| Crystal | Space group | System | Theory | Lowest zone-centre optic mode frequency (negative when imaginary) [cm⁻¹] |
|---|---|---|---|---|
| PbIn4P4Se | R3m | at the lattice parameters of CdIn4P4Se | DFT-HSE06 | -34.69 |
| KSnHI2 | P21/m | at the lattice parameters of KSnFI2 | rVV10 | 26.88 |